First-principles data

According to r²SCAN0, ScGeTe4 in Cmc21, no. 36 has a cell volume V (Z = 4) of 742.8 Å³.

At the r²SCAN+U level, Fe4CoLa3Sr2O15 in R3m, no. 160 shows a volume of the unit cell (hexagonal axes) of 866.2 Å³ and a number of formula units Z of 3.

At the r2SCAN level, Sr2Ca3O(O2)4 in C2/m shows a cell volume V of 375.8 Å³ and a number of formula units Z of 2.

At the r²SCAN+rVV10 level, 1T-HfSe2 in P-3m1 shows a unit cell volume of 75.68 Å³ and a number of atoms in the cell of 3.